DFT results

Crystal & Space group & Functional & Remark & Bulk-to-shear modulus ratio & Longitudinal wave velocity [km s⁻¹] & Speed of sound (transverse waves) [km s⁻¹] & vm [km s⁻¹] & Debye temperature (ΘD) [K] & Minimum lattice thermal conductivity κ_min [W/m-K] \\
\hline
NiP2Se6 & C2 & r2SCAN+rVV10 & - & 1.88 & 3.06 & 1.71 & 1.90 & 198 & 0.44 \\
Ba3Cu2Si4 & C2/m & r2SCAN & metallic, and in good metals electrons carry most of the heat & 1.68 & 4.60 & 2.65 & 2.94 & 298 & 0.64 \\
Ca4RhAg & C2/c & r2SCAN & metallic, and in good metals electrons carry most of the heat & 2.50 & 3.64 & 1.86 & 2.08 & 201 & 0.43 \\
Ga2Te2Se & Cc & r2SCAN+rVV10 & - & 1.67 & 3.19 & 1.84 & 2.04 & 197 & 0.40 \\